Computed values

## LaIrIn5 [P4/mmm]
DFT (r2SCAN) results
hyperbolic bandwidth: 0.00 eV
⟨ε2^inter⟩ (800–2500 nm): 30